MnCrF6 in R-3, on the lattice of CdCrF6 by r²SCAN-L -> net spin moment 0.88 μB per atom
Ru₂VO₅ in Pm, No. 6 by r²SCAN+U -> net spin moment 0.00 μB per atom
V₃AlB₄ in Pmmm, No. 47 by r²SCAN -> net spin moment 0.14 μB per atom
chalcopyrite BeSnP₂ by HSE -> net spin moment 0.00 μB per atom
silicon ditelluride (SiTe₂) in Pna2₁, No. 33 by r²SCAN -> net spin moment 0.00 μB per atom
Ag7NiF12 in R-3 by r²SCAN+U -> net spin moment 0.25 μB per atom
LaCe₂YN₄ in P2/m, No. 10 by r²SCAN -> net spin moment 0.00 μB per atom
Zn2Ni11O13 in Immm by r²SCAN+U -> net spin moment 0.00 μB per atom